DFT (r2SCAN) gives Fe₆MnTi₅ (space group Immm) a unit cell volume (24 atoms) of 322.3 Å³ and a volume per atom of 13.43 Å³.
HSE06+D3(BJ) gives C₆H₂B₂Cl₂O₄ (space group P1̄) a unit cell volume of 212.2 Å³ and a number of atoms in the cell of 16.
MACE-MPA-0 (machine-learned potential) predicts that CuPt-type AgPt has a unit cell volume (hexagonal axes, Z = 3) of 98.43 Å³.
MACE-MPA-0 (machine-learned potential) predicts that MgZnTe2 (space group P-4m2) has a unit cell volume of 128.9 Å³, a number of formula units Z of 1 and a volume per atom of 32.22 Å³.
PET-MAD-S 1.6 (machine-learned potential) predicts that YN (space group P4/nmm) has a unit cell volume of 63.20 Å³ and a number of formula units Z of 2.
DFT (LDA) gives solid hydrogen peroxide (HO) a unit cell volume of 100.7 Å³, a number of atoms in the cell of 16 and a volume per atom of 6.292 Å³.
DFT-PBEsol predicts that RbGeI₃ (space group P2₁/m) has a unit cell volume (10 atoms) of 403.4 Å³.
DFT (r2SCAN) predicts that ZrHfAsP (space group P3̄m1) has a unit cell volume of 152.7 Å³ and a number of formula units Z of 2.
mBEEF gives AcLi₂NaP₂ (space group P3̄m1) a unit cell volume (Z = 1) of 118.8 Å³.
r²SCAN+rVV10 predicts that NiRuY₂ (space group P4/mmm) has a unit cell volume of 76.48 Å³, a number of atoms in the cell of 4 and a volume per atom of 19.12 Å³.
r²SCANh predicts that Ta₇Zn₈BiO₂₈ (space group Cm) has a unit cell volume of 1184 Å³, a number of formula units Z of 2 and a volume per atom of 13.45 Å³.
DFT (r2SCAN) predicts that Os₃TaSc₂ (space group Cmmm) has a unit cell volume (Z = 2) of 194.9 Å³.
DFT-PBEsol gives Ir₂Na₂Rb₃KBr₁₂ (space group Cm) a unit cell volume of 1305 Å³ and a number of atoms in the cell of 40.
rev-vdW-DF2 predicts that ZrSiTe (space group P4/nmm) has a unit cell volume (Z = 2) of 130.0 Å³.
MACE-MPA-0+D3(BJ) (machine-learned potential) predicts that Bi₄Se₃Te₃ (space group Pm) has a unit cell volume of 612.8 Å³, a number of atoms in the cell of 20 and a volume per atom of 30.64 Å³.
PET-MAD-S 1.6 (machine-learned potential) predicts that Y3AlP4 (space group Pm-3m) has a unit cell volume of 175.4 Å³ and a number of formula units Z of 1.
DFT (r2SCAN) gives BaNi2Si2 (space group I4/mmm) a unit cell volume (Z = 2) of 194.6 Å³ and a volume per atom of 19.46 Å³.
DFT (r2SCAN) predicts that Mg₅STe₄ (space group R3m) has a unit cell volume (hexagonal axes, 30 atoms) of 941.5 Å³.
DFT-PBE gives CaTa2O6 (space group P42/mnm) a unit cell volume (Z = 2) of 232.5 Å³.
DFT-PBE predicts that Fe₃Co₃LiGe₄ (space group R3m) has a unit cell volume (hexagonal axes, Z = 3) of 415.9 Å³.
GFN1-xTB (tight binding) predicts that In₃BP₄ (space group Amm2) has a unit cell volume of 363.8 Å³ and a number of atoms in the cell of 16.
DFT (r2SCAN) predicts that ReZrSi (space group P6̄2m) has a unit cell volume (Z = 3) of 144.1 Å³ and a volume per atom of 16.01 Å³.
r²SCAN+rVV10 gives MgCr2S4 (space group P-3m1) a unit cell volume of 122.1 Å³ and a number of atoms in the cell of 7.
DFT-PBEsol predicts that Al (space group Fm-3m) has a unit cell volume (4 atoms) of 64.17 Å³ and a volume per atom of 16.04 Å³.